DFT results

DFT-HSE06 predicts that n-type conduction in Ba5Si8O21 (space group C2/c) has a Seebeck coefficient at 600 K (doping 1e+18 per cm³) of -482 μV/K, a Seebeck coefficient at 600 K (doping 1e+19 per cm³) of -286 μV/K and a Seebeck coefficient at 600 K (doping 1e+20 per cm³) of -110 μV/K. PET-MAD-S 1.6 (machine-learned potential) gives La2Rh2Ag (space group P2/m) ((001)-plane biaxial strain: +2.4%, cell clamped out of plane) a lowest optical phonon at the zone centre (negative if imaginary) of 48.67 cm⁻¹. DFT-r2SCAN gives Ga8BiAs7 (space group F-43m) (calculated at 600 K) a median free path (heat carriers) of 50 nm, a median speed (heat carriers) of 2.3 km/s and a median lifetime (heat carriers) of 29 ps. r2SCAN with HSE06 band edges gives N replacing O in calcium magnesium disilicate (space group C2/c) (site (0.15, 0.49, 0.43), multiplicity 8, Wyckoff letter f) a transition level above valence band (+1/0) of 1.38 eV, a transition level below conduction band (+1/0) of 5.12 eV, a transition level above valence band (0/-1) of 2.86 eV and a transition level below conduction band (0/-1) of 3.65 eV. DFT-r2SCAN predicts that ZrPtAl (space group P-62m) (-1% uniaxial deformation along [1-100]) has a volume of 17.7 Å³ per atom. DFT-r2SCAN predicts that Ho4RhIn (space group F-43m) has an electrons per atom (filled shells, Ho 5d) of 2.0, a band centre from the Fermi level (filled shells, Ho 5d) of -1.69 eV, an electrons per atom (filled shells, Rh 4d) of 8.4, a band centre from the Fermi level (filled shells, Rh 4d) of -2.78 eV, an electrons per atom (filled shells, In 5s) of 1.1 and a band centre from the Fermi level (filled shells, In 5s) of -5.85 eV. r2SCAN shifted to the HSE06 gap gives Th2N2S (space group P-3m1) a refractive index at 589 nm (across c) of 2.73 and a refractive index at 589 nm (along c) of 2.71. DFT-HSE06 gives Cu2InAlO4 (space group P2/m) ((100) in-plane biaxial strain of -0.5%) a computed smallest direct gap of 2.248 eV. DFT-r2SCAN predicts that Ni5Pd (space group Cmmm) has a field gradient Vzz (Pd) of -0.40 ×10²¹ V/m², a field gradient's asymmetry (Pd) of 0.24, a quadrupole coupling size (Pd) of 6.36 MHz and a highest NQR line (Pd) of 1.89 MHz. r2SCAN+rVV10 gives P-3m1 Mg3Sb2(10-11) on Fm-3m KCl(100), fit 2 a work of separation of 0.436 J/m², a shortest distance across of 2.47 Å and an interface dipole of 1.24 eV. DFT-r2SCAN predicts that SrPd3In2 (space group P6/mmm) has a mean Bader basin volume (Sr) of 20.0 Å³, a mean Bader basin volume (Pd) of 22.7 Å³ and a mean Bader basin volume (In) of 19.4 Å³. DFT-r2SCAN predicts that InGa4As2Sb3 (space group Imm2) has a volume of 27.5 Å³ per atom. r2SCAN+rVV10 gives BaLaPtTe3 (space group Cmcm) a states at Fermi level with spin-orbit coupling of 0.50 per eV per atom. r2SCAN+rVV10 shifted to the HSE06 gap gives KCu2InCl8 (space group P-1) an onset of direct absorption at 1 per μm of 3.04 eV, a computed onset above band gap of 0.14 eV, an onset of direct absorption at 10 per μm of 3.18 eV, a direct absorption at 589 nm of 0.00 per μm and an efficiency of an ideal solar cell 0.5 μm thick by direct absorption of 4.4 %. DFT-r2SCAN gives the (0001) Sc3Mg2In surface (space group P-3m1) (outermost layer Sc, subsurface In and, on the other side, outermost layer Mg, subsurface Sc) a mean surface energy of 1.28 J/m² and a mean tensile surface stress averaged over directions of 0.5 N/m. r2SCAN+U predicts that MgNi2WO6 (space group R3) has an energy above hull of 63 meV/atom and a density of 6.72 g/cm³. DFT-r2SCAN gives MgCd3Se4 (space group I-42m) an electron-phonon coupling λ with 0.1 holes per atom in r2SCAN of 0.27, a logarithmic mean energy of the phonons that couple with 0.1 holes per atom in r2SCAN of 7.6 meV, a superconducting temperature by anisotropic theory with 0.1 holes per atom in r2SCAN of 0.0 K and a superconducting temperature with 0.1 holes per atom in r2SCAN of 0.0 K. DFT-r2SCAN gives Cs(NH3)NH2 (space group Pnma) a volume of 12.1 Å³ per atom. DFT-r2SCAN gives the (001) W3Si2 surface (space group I4/mmm) a work function of 4.56 eV. DFT-PBEsol gives Y2Rh2In (space group Immm) a computed band gap of 0.00 eV. r2SCAN+rVV10 gives amorphous Te0.48Ge0.25Sb0.2Si0.07 (remark: a learned potential made the glass; this method failed its lab check; its conductivities tend to be low) a Allen-Feldman thermal conductivity at 300 K of 0.142 W/(m K) and a thermal diffusivity at 300 K of 0.116 mm²/s. DFT-r2SCAN predicts that Y2PtAuGa4 (space group Amm2) has a mean interband ε2 from 800 to 2500 nm of 27. DFT-PBEsol predicts that Li3Nb2VCo3Al3 (space group Imm2) has a computed band gap of 0.32 eV. DFT-r2SCAN gives PuZnPN (space group R-3m) a plasma frequency of 1.43 eV, a rms Fermi velocity of 1.41 ×10⁵ m/s, a resistivity times mean free path of 40.5 ×10⁻¹⁶ Ω m², a lowest plasma frequency of 0.96 eV, a highest plasma frequency of 1.61 eV and a resistivity times mean free path along best axis of 30.8 ×10⁻¹⁶ Ω m². r2SCANh predicts that C14 TaMn2 (remark: in its own antiferromagnetic order) has a net moment of 0.00 μB per atom. DFT-r2SCAN predicts that Rb2OsF6 (space group I4/mmm) has an energy of formation of -2.51 eV per atom. DFT-r2SCAN gives Ru3Rh (space group Imm2) a volume of 13.5 Å³ per atom. DFT-r2SCAN gives La4PtGa (space group P2_1/m) a mean Bader charge (La) of 0.97 e, a mean Bader charge (Pt) of -2.12 e and a mean Bader charge (Ga) of -1.76 e. DFT-HSE06 gives Y3Mn2Ge7 (space group Cmmm) an energy of formation of -0.21 eV per atom. DFT-r2SCAN predicts that Tm2Ru3Ge5 (space group Ibam) has a mean Bader basin volume (Tm) of 15.3 Å³, a mean Bader basin volume (Ru) of 18.9 Å³ and a mean Bader basin volume (Ge) of 17.0 Å³. r2SCAN+rVV10 gives Na2ThAs2 (space group P-3m1) a bulk over shear modulus of 1.61, a longitudinal sound speed of 4.04 km/s, a transverse sound speed of 2.36 km/s, a mean sound speed of 2.61 km/s, a Debye temperature of 262 K and a minimum lattice thermal conductivity of 0.55 W/(m K). DFT-r2SCAN predicts that double perovskite La2MgZrO6 has an energy above hull of 4 meV/atom, a cohesive energy of 6.83 eV/atom and a density of 6.13 g/cm³.